AlCdSbSe (space group No. 160), n-type carriers; HSE06 + spin-orbit coupling; Seebeck coefficient α for a doping density of 1e+18/cm³ at 900 K: -389 μV/K; Seebeck coefficient α for a doping density of 1e+19/cm³ at 900 K: -203 μV/K; Seebeck coefficient α for a doping density of 1e+20/cm³ at 900 K: -72 μV/K
BiSTe (space group No. 12), p-type transport; HSE06 + spin-orbit coupling; Seebeck coefficient α for a doping density of 1e+18/cm³ at 900 K: -140 μV/K; Seebeck coefficient α for a doping density of 1e+19/cm³ at 900 K: -134 μV/K; Seebeck coefficient α for a doping density of 1e+20/cm³ at 900 K: -47 μV/K; Seebeck coefficient α for a doping density of 1e+21/cm³ at 900 K: 68 μV/K
NiRhP (space group P4/nmm), electrons; r2SCAN + spin-orbit coupling (remark: The undoped crystal's own electrons and holes change the coefficient by 10 μV/K or more up to 10²¹ per cm³ at 300 K, up to 10²¹ at 600 K and up to 10²¹ at 900 K, and the second set's often at heavier doping and lower temperature too. Those values hang on the overlap, and on giving electrons and holes the same relaxation time. r2SCAN can close a real gap); Seebeck coefficient α for a doping density of 1e+18/cm³ at 900 K: -16 μV/K; Seebeck coefficient α for a doping density of 1e+19/cm³ at 900 K: -16 μV/K; Seebeck coefficient α for a doping density of 1e+20/cm³ at 900 K: -16 μV/K; Seebeck coefficient α for a doping density of 1e+21/cm³ at 900 K: -16 μV/K
Mg2TaN3 (space group Cmc21), electrons; HSE06 + spin-orbit coupling; Seebeck coefficient α for a doping density of 1e+18/cm³ at 900 K: -698 μV/K; Seebeck coefficient α for a doping density of 1e+19/cm³ at 900 K: -500 μV/K; Seebeck coefficient α for a doping density of 1e+20/cm³ at 900 K: -306 μV/K; Seebeck coefficient α for a doping density of 1e+21/cm³ at 900 K: -139 μV/K
AsAuGe (space group No. 5), n-type carriers; r2SCAN + spin-orbit coupling (remark: The undoped crystal's own electrons and holes change the coefficient by 10 μV/K or more up to 10¹⁹ per cm³ at 600 K and up to 10²⁰ at 900 K, and the second set's often at heavier doping and lower temperature too. Those values hang on the gap, and on giving electrons and holes the same relaxation time. r2SCAN usually makes a gap too narrow. HSE06 gives these bands a gap of 0.46 eV); Seebeck coefficient α for a doping density of 1e+18/cm³ at 900 K: -1 μV/K; Seebeck coefficient α for a doping density of 1e+19/cm³ at 900 K: -98 μV/K; Seebeck coefficient α for a doping density of 1e+20/cm³ at 900 K: -242 μV/K; Seebeck coefficient α for a doping density of 1e+21/cm³ at 900 K: -116 μV/K
Ag2HgGeTe2S2 (space group C2), electrons; HSE06 + spin-orbit coupling; Seebeck coefficient α for a doping density of 1e+18/cm³ at 900 K: -377 μV/K; Seebeck coefficient α for a doping density of 1e+19/cm³ at 900 K: -216 μV/K; Seebeck coefficient α for a doping density of 1e+20/cm³ at 900 K: -123 μV/K
Cu2S3SiTeZn (space group No. 8), p-type transport; r2SCAN + spin-orbit coupling (remark: The undoped crystal's own electrons and holes change the coefficient by 10 μV/K or more up to 10¹⁸ per cm³ at 900 K, and the second set's often at heavier doping and lower temperature too. Those values hang on the gap, and on giving electrons and holes the same relaxation time. r2SCAN usually makes a gap too narrow. HSE06 gives these bands a gap of 1.84 eV); Seebeck coefficient α for a doping density of 1e+18/cm³ at 900 K: 710 μV/K; Seebeck coefficient α for a doping density of 1e+19/cm³ at 900 K: 542 μV/K; Seebeck coefficient α for a doping density of 1e+20/cm³ at 900 K: 344 μV/K; Seebeck coefficient α for a doping density of 1e+21/cm³ at 900 K: 152 μV/K
In5Sb3SnTe (space group No. 1), p-type transport; r2SCAN + spin-orbit coupling (remark: The undoped crystal's own electrons and holes change the coefficient by 10 μV/K or more up to 10¹⁹ per cm³ at 300 K, up to 10¹⁹ at 600 K and up to 10²⁰ at 900 K, and the second set's often at heavier doping and lower temperature too. Those values, of which some even have their sign reversed, hang on the gap, and on giving electrons and holes the same relaxation time. r2SCAN usually makes a gap too narrow. HSE06 gives these bands a gap of 0.12 eV); Seebeck coefficient α for a doping density of 1e+18/cm³ at 900 K: -62 μV/K; Seebeck coefficient α for a doping density of 1e+19/cm³ at 900 K: 49 μV/K; Seebeck coefficient α for a doping density of 1e+20/cm³ at 900 K: 189 μV/K; Seebeck coefficient α for a doping density of 1e+21/cm³ at 900 K: 76 μV/K
SmAuSn (space group P63mc), electrons; hybrid DFT (HSE06); Seebeck coefficient α for a doping density of 1e+18/cm³ at 900 K: -15 μV/K; Seebeck coefficient α for a doping density of 1e+19/cm³ at 900 K: -16 μV/K; Seebeck coefficient α for a doping density of 1e+20/cm³ at 900 K: -23 μV/K; Seebeck coefficient α for a doping density of 1e+21/cm³ at 900 K: -55 μV/K
NaS2Sc (space group No. 166), n-type carriers; HSE06 + spin-orbit coupling; Seebeck coefficient α for a doping density of 1e+18/cm³ at 900 K: -714 μV/K; Seebeck coefficient α for a doping density of 1e+19/cm³ at 900 K: -516 μV/K; Seebeck coefficient α for a doping density of 1e+20/cm³ at 900 K: -320 μV/K; Seebeck coefficient α for a doping density of 1e+21/cm³ at 900 K: -144 μV/K
BeLiN (space group No. 14), p-type transport; r2SCAN + spin-orbit coupling; Seebeck coefficient α for a doping density of 1e+18/cm³ at 900 K: 789 μV/K; Seebeck coefficient α for a doping density of 1e+19/cm³ at 900 K: 591 μV/K; Seebeck coefficient α for a doping density of 1e+20/cm³ at 900 K: 393 μV/K; Seebeck coefficient α for a doping density of 1e+21/cm³ at 900 K: 204 μV/K
Cu2S3Ti (space group No. 12), n-type carriers; r2SCAN + spin-orbit coupling (remark: The undoped crystal's own electrons and holes change the coefficient by 10 μV/K or more up to 10¹⁹ per cm³ at 600 K and up to 10²⁰ at 900 K, and the second set's often at heavier doping and lower temperature too. Those values, of which some even have their sign reversed, hang on the gap, and on giving electrons and holes the same relaxation time. r2SCAN usually makes a gap too narrow); Seebeck coefficient α for a doping density of 1e+20/cm³ at 900 K: -208 μV/K; Seebeck coefficient α for a doping density of 1e+21/cm³ at 900 K: -97 μV/K
OSr2Te (space group No. 129), n-type carriers; r2SCAN + spin-orbit coupling; Seebeck coefficient α for a doping density of 1e+18/cm³ at 900 K: -529 μV/K; Seebeck coefficient α for a doping density of 1e+19/cm³ at 900 K: -333 μV/K; Seebeck coefficient α for a doping density of 1e+20/cm³ at 900 K: -151 μV/K
BaH2O14P4Si (space group No. 2), p-type transport; r2SCAN + spin-orbit coupling (remark: The holes are so heavy that they may hop rather than move in bands, which the calculation assumes); Seebeck coefficient α for a doping density of 1e+18/cm³ at 900 K: 835 μV/K; Seebeck coefficient α for a doping density of 1e+19/cm³ at 900 K: 636 μV/K; Seebeck coefficient α for a doping density of 1e+20/cm³ at 900 K: 438 μV/K; Seebeck coefficient α for a doping density of 1e+21/cm³ at 900 K: 239 μV/K
AgAsIn2S2 (space group No. 119), n-type carriers; r2SCAN + spin-orbit coupling (remark: The undoped crystal's own electrons and holes change the coefficient by 10 μV/K or more up to 10¹⁸ per cm³ at 600 K and up to 10¹⁹ at 900 K, and the second set's often at heavier doping and lower temperature too. Those values hang on the gap, and on giving electrons and holes the same relaxation time. r2SCAN usually makes a gap too narrow. HSE06 gives these bands a gap of 0.77 eV); Seebeck coefficient α for a doping density of 1e+18/cm³ at 900 K: -124 μV/K; Seebeck coefficient α for a doping density of 1e+19/cm³ at 900 K: -139 μV/K
BaHfO8V2 (space group No. 164), p-type transport; HSE06 + spin-orbit coupling; Seebeck coefficient α for a doping density of 1e+18/cm³ at 900 K: 787 μV/K; Seebeck coefficient α for a doping density of 1e+19/cm³ at 900 K: 589 μV/K; Seebeck coefficient α for a doping density of 1e+20/cm³ at 900 K: 392 μV/K; Seebeck coefficient α for a doping density of 1e+21/cm³ at 900 K: 208 μV/K
PbSb2Te4 (space group No. 166), n-type carriers; HSE06 + spin-orbit coupling; Seebeck coefficient α for a doping density of 1e+18/cm³ at 900 K: -17 μV/K; Seebeck coefficient α for a doping density of 1e+19/cm³ at 900 K: -132 μV/K; Seebeck coefficient α for a doping density of 1e+20/cm³ at 900 K: -155 μV/K
Bi2LaLi3 (space group No. 164), p-type transport; HSE06 + spin-orbit coupling; Seebeck coefficient α for a doping density of 1e+18/cm³ at 900 K: -10 μV/K; Seebeck coefficient α for a doping density of 1e+19/cm³ at 900 K: -6 μV/K; Seebeck coefficient α for a doping density of 1e+20/cm³ at 900 K: 32 μV/K; Seebeck coefficient α for a doping density of 1e+21/cm³ at 900 K: 62 μV/K
AgCdGaTe3 (space group Cm), electrons; HSE06 + spin-orbit coupling; Seebeck coefficient α for a doping density of 1e+18/cm³ at 900 K: -366 μV/K; Seebeck coefficient α for a doping density of 1e+19/cm³ at 900 K: -256 μV/K; Seebeck coefficient α for a doping density of 1e+20/cm³ at 900 K: -160 μV/K
LaCuMgSe3 (space group P21/m), electrons; HSE06 + spin-orbit coupling; Seebeck coefficient α for a doping density of 1e+18/cm³ at 900 K: -561 μV/K; Seebeck coefficient α for a doping density of 1e+19/cm³ at 900 K: -364 μV/K; Seebeck coefficient α for a doping density of 1e+20/cm³ at 900 K: -180 μV/K; Seebeck coefficient α for a doping density of 1e+21/cm³ at 900 K: -73 μV/K
BaBi2O5 (space group No. 63), p-type transport; HSE06 + spin-orbit coupling; Seebeck coefficient α for a doping density of 1e+18/cm³ at 900 K: -8 μV/K; Seebeck coefficient α for a doping density of 1e+19/cm³ at 900 K: -3 μV/K; Seebeck coefficient α for a doping density of 1e+20/cm³ at 900 K: 44 μV/K; Seebeck coefficient α for a doping density of 1e+21/cm³ at 900 K: 106 μV/K
CoPS (space group Pbca), electrons; r2SCAN + spin-orbit coupling (remark: The undoped crystal's own electrons and holes change the coefficient by 10 μV/K or more up to 10¹⁸ per cm³ at 900 K, and the second set's often at heavier doping and lower temperature too. Those values hang on the gap, and on giving electrons and holes the same relaxation time. r2SCAN usually makes a gap too narrow. HSE06 gives these bands a gap of 1.88 eV); Seebeck coefficient α for a doping density of 1e+18/cm³ at 900 K: -670 μV/K; Seebeck coefficient α for a doping density of 1e+19/cm³ at 900 K: -609 μV/K; Seebeck coefficient α for a doping density of 1e+20/cm³ at 900 K: -413 μV/K; Seebeck coefficient α for a doping density of 1e+21/cm³ at 900 K: -224 μV/K
Ba8As5F (space group I-4), holes; HSE06 + spin-orbit coupling; Seebeck coefficient α for a doping density of 1e+18/cm³ at 900 K: 673 μV/K; Seebeck coefficient α for a doping density of 1e+19/cm³ at 900 K: 476 μV/K; Seebeck coefficient α for a doping density of 1e+20/cm³ at 900 K: 282 μV/K; Seebeck coefficient α for a doping density of 1e+21/cm³ at 900 K: 112 μV/K
barium metaniobate (space group No. 55), n-type carriers; HSE06 + spin-orbit coupling; Seebeck coefficient α for a doping density of 1e+18/cm³ at 900 K: -747 μV/K; Seebeck coefficient α for a doping density of 1e+19/cm³ at 900 K: -549 μV/K; Seebeck coefficient α for a doping density of 1e+20/cm³ at 900 K: -353 μV/K; Seebeck coefficient α for a doping density of 1e+21/cm³ at 900 K: -176 μV/K
InLaS3 (space group No. 62), n-type carriers; HSE06 + spin-orbit coupling; Seebeck coefficient α for a doping density of 1e+18/cm³ at 900 K: -623 μV/K; Seebeck coefficient α for a doping density of 1e+19/cm³ at 900 K: -425 μV/K; Seebeck coefficient α for a doping density of 1e+20/cm³ at 900 K: -231 μV/K; Seebeck coefficient α for a doping density of 1e+21/cm³ at 900 K: -61 μV/K
AgGaOS (space group No. 14), p-type transport; r2SCAN + spin-orbit coupling (remark: The undoped crystal's own electrons and holes change the coefficient by 10 μV/K or more up to 10¹⁸ per cm³ at 900 K, and the second set's often at heavier doping and lower temperature too. Those values hang on the gap, and on giving electrons and holes the same relaxation time. r2SCAN usually makes a gap too narrow. HSE06 gives these bands a gap of 1.91 eV); Seebeck coefficient α for a doping density of 1e+18/cm³ at 900 K: 764 μV/K; Seebeck coefficient α for a doping density of 1e+19/cm³ at 900 K: 612 μV/K; Seebeck coefficient α for a doping density of 1e+20/cm³ at 900 K: 414 μV/K; Seebeck coefficient α for a doping density of 1e+21/cm³ at 900 K: 215 μV/K
layered lithium cobalt oxide, n-type carriers; HSE06 + spin-orbit coupling; Seebeck coefficient α for a doping density of 1e+18/cm³ at 900 K: -872 μV/K; Seebeck coefficient α for a doping density of 1e+19/cm³ at 900 K: -674 μV/K; Seebeck coefficient α for a doping density of 1e+20/cm³ at 900 K: -476 μV/K; Seebeck coefficient α for a doping density of 1e+21/cm³ at 900 K: -282 μV/K
SrCaLaBiO6 (space group Pc), electrons; r2SCAN + spin-orbit coupling; Seebeck coefficient α for a doping density of 1e+18/cm³ at 900 K: -710 μV/K; Seebeck coefficient α for a doping density of 1e+19/cm³ at 900 K: -512 μV/K; Seebeck coefficient α for a doping density of 1e+20/cm³ at 900 K: -318 μV/K; Seebeck coefficient α for a doping density of 1e+21/cm³ at 900 K: -146 μV/K
AlBaGaS4 (space group No. 125), n-type carriers; HSE06 + spin-orbit coupling; Seebeck coefficient α for a doping density of 1e+18/cm³ at 900 K: -525 μV/K; Seebeck coefficient α for a doping density of 1e+19/cm³ at 900 K: -329 μV/K; Seebeck coefficient α for a doping density of 1e+20/cm³ at 900 K: -154 μV/K
Hg2S3Zn (space group No. 156), n-type carriers; HSE06 + spin-orbit coupling; Seebeck coefficient α for a doping density of 1e+18/cm³ at 900 K: -361 μV/K; Seebeck coefficient α for a doping density of 1e+19/cm³ at 900 K: -181 μV/K; Seebeck coefficient α for a doping density of 1e+20/cm³ at 900 K: -64 μV/K
Ba4OPSb (space group No. 107), n-type carriers; HSE06 + spin-orbit coupling; Seebeck coefficient α for a doping density of 1e+18/cm³ at 900 K: -502 μV/K; Seebeck coefficient α for a doping density of 1e+19/cm³ at 900 K: -309 μV/K; Seebeck coefficient α for a doping density of 1e+20/cm³ at 900 K: -136 μV/K
strontium disulfate (space group No. 2), n-type carriers; HSE06 + spin-orbit coupling; Seebeck coefficient α for a doping density of 1e+18/cm³ at 900 K: -576 μV/K; Seebeck coefficient α for a doping density of 1e+19/cm³ at 900 K: -379 μV/K; Seebeck coefficient α for a doping density of 1e+20/cm³ at 900 K: -191 μV/K